fluorite titania
functional: vdW-DF2
volume of the unit cell (12 atoms): 118.4 Å³

Sr4Ag (Pm-3m, #221)
functional: MS2
volume of the unit cell: 247.1 Å³
number of atoms in the cell: 5

K2PdP2 (Cmcm, #63)
functional: r²SCAN+rVV10
volume of the unit cell: 479.6 Å³
number of formula units Z: 4

Zr2N2O (I4/mmm)
functional: vdW-DF
volume of the unit cell: 184.7 Å³
number of atoms in the cell: 10

Pd2BeZn (P4/mmm)
functional: PBEsol
volume of the unit cell (Z = 1): 49.40 Å³

Ba2InNbO6 (barium indium niobate) (P4/mmm, #123)
functional: SevenNet-l3i5 (machine-learned potential)
volume of the unit cell: 150.4 Å³
number of atoms in the cell: 10
volume per atom: 15.04 Å³

cubic nickel diphosphide (Pa-3, #205)
functional: PBEsol
volume of the unit cell (Z = 4): 157.2 Å³

AlIn5N6 (P31m, #157)
functional: PBE
volume of the unit cell (Z = 1): 179.2 Å³